First-principles data

With r2SCAN, we obtain for Pd6Ca2H (R3m, rhombohedral) a unit cell volume (hexagonal axes) of 416.9 Å³ and a number of atoms in the cell of 27.